Calculated properties

According to r2SCAN meta-GGA, the Ti-V-W compound Ti₂V₃W₂ [R3̄m] has a total magnetic moment per atom of 0.0 μ_B/atom.
According to DFT (PBEsol), Ge1 O8 Ti2 Zr1 [Cmmm] (remark: without LO-TO splitting) has a highest phonon wavenumber at q = 0 (without LO–TO splitting) of 794 cm-1.
At the r2SCAN meta-GGA level, the Sc-Mn-Fe compound ScMn₇Fe₅ [Cm] shows a 3d-projected local density of states at the Fermi level per eV per scandium atom of 0.56, a 3d-projected local density of states at the Fermi level per eV per manganese atom of 0.47 and a 3d-projected local density of states at the Fermi level per eV per iron atom of 0.48.
At the r2SCAN meta-GGA level, YGa [Cmcm] shows a maximum local moment m_max of 0.10 μ_B, a volume magnetization μ0M of 0.06 T and an unsigned degree of spin polarisation at EF of 42 %.
According to HSE06 hybrid DFT, As1 N1 Ru1 Th1 [P4/nmm] has a theoretical energy band gap of 0.0 eV.
According to r2SCAN meta-GGA, the (101) surface of YAu2Si2 [I4/mmm] (ending in half a plane of Y over Au) has a mean of the two principal surface stresses (tension positive) of 0.6 N/m.
According to r2SCAN and r2SCAN+rVV10, Ag1 Al1 P2 Se6 [C2] (remark: signs depend on the cell's orientation) has an electro-optic coefficient r52 of -0.05 pm/V and an electro-optic coefficient r63 of 0.03 pm/V.
According to HSE06 hybrid DFT, a random alloy of Mg0.367Zn0.633SiAs2 [I-42d] has a theoretical energy band gap of 1.8 eV.
At the r2SCAN+rVV10 shifted to the HSE06 gap level, the sodium silver magnesium bromide Na₂AgMgBr₅ [Cmc2₁] shows an absorption threshold for vertical transitions at α = 1 μm⁻¹ of 4.14 eV, a theoretical absorption onset energy minus bandgap of 0.25 eV, an absorption threshold for vertical transitions at α = 10 μm⁻¹ of 5.40 eV, an optical absorption coefficient for vertical transitions at a wavelength of 589 nm of 0.00 per μm and a maximum theoretical PV efficiency for a 0.5-micrometer-thick absorber (direct absorption only) of 0.0 %.
At the HSE06 hybrid DFT level, P vacancy in beta-ZnP2 [P21/c] (site 4e at 0.38 0.57 0.72) (remark: further charges may be stable) shows a zero-phonon line (ZPL) for electron capture at q = +1 of 0.93 eV, a structural relaxation energy after a defect of charge +1 captures an electron of 0.12 eV, a ⟨ħω⟩ (e⁻ capture, initial q = +1) of 41 meV, a HR factor S, lower limit (e⁻ capture, charge state +1) of 2.9, a classical barrier height Eb for radiationless electron capture at defect charge +1 of 1.39 eV and a luminescence band maximum for radiative capture of an electron by the defect with charge +1 of 0.81 eV.
At the r2SCAN meta-GGA level, Ba2Au4Ge3Si [P-4m2] shows a CIE 1976 lightness of 75, a colour parameter a* of 3, a CIELAB b* (+ yellow, − blue) of 1 and a colour coordinate C* (CIELAB) of 3.
At the r2SCAN+rVV10 and r2SCAN level, orthorhombic CsCaI3 [Pnma] shows an electron Fröhlich parameter αe of 4.14, an electron polaron stabilization energy of 72 meV and an average ħω_LO of 16 meV.
At the r2SCAN meta-GGA level, Zn substituting for Pd (11-fold site) in VPd5As [P4/mmm] (1 in 20) shows a lattice constant a of 3.945 Å, a cell parameter along the c axis of 7.002 Å, an avg. dopant–NN distance (11 neighbors) of 2.755 Å and a relative variation of the volume per atom of 0.431 %.
At the r2SCAN+rVV10 level, LaPt4Bi12 [Im-3] shows a reflectance at a wavelength of 450 nm of 60 %, a reflectance at a wavelength of 550 nm of 62 %, a reflectance at a wavelength of 633 nm of 62 % and a reflectance at a wavelength of 650 nm of 62 %.
At the r2SCAN meta-GGA level, Mo2 N1 Nb7 S17 Sr1 [Cm] shows a theoretical energy band gap of 0.0 eV.
At the r2SCAN+rVV10 with HSE06 band edges level, Pb on Bi's site in Bi2Se3 [C2/m] (site 4i at 0.23 0 0.7, in the growth that favours it most) shows a defect formation energy at the valence band maximum (q = +1) of 0.85 eV and a defect formation energy at the valence band maximum (q = -1) of 1.80 eV.